With r2SCAN+D3(BJ), we obtain for MoS$_4$W (P$\bar{6}$m2) (+3% (0001) biaxial strain) an ε$_⊥$ (normal to the (0001) plane) of -1.049 %.